Calculated properties

Q: What does r2SCAN give for zinc-blende FeAs in F-43m?
A: The conventional cell volume (8 atoms) is 169.0 Å³.

Task: estimate the PET-OMAD-S (machine-learned potential) result for AuCuGe4P4 in #13.
Answer: conventional cell volume (Z = 2) 359.3 Å³

Task: estimate the r2SCAN result for Ti2GeWN6 in P21/c.
Answer: volume of the unit cell 934.4 Å³ and number of atoms in the cell 80

Task: estimate the TM result for Ti6GaSi in #187.
Answer: unit-cell volume 125.4 Å³ and number of atoms in the cell 8

Q: What does PBEsol give for BaCu2InSe4 in #121?
A: The cell volume (Z = 2) is 391.7 Å³.

Q: What does PBE give for InGa2PAs2 in #119?
A: The cell volume is 300.5 Å³ and the number of formula units Z is 2.

Task: estimate the r2SCAN result for Ta3Ru4In2 in I4/mmm.
Answer: unit-cell volume (18 atoms) 309.2 Å³

Task: estimate the LAK result for TiAl2Si2 in #164.
Answer: unit cell volume 85.01 Å³, number of atoms in the cell 5 and volume per atom 17.00 Å³